| Formula | Space group | Theory | Result |
|---|---|---|---|
| Mo2O9RaTe | #4 | r²SCAN | total magnetic moment 0.00 μB per formula unit |
| CoSiZr | #62 | GGA-PBEsol | magnetic moment 0.00 μB per formula unit |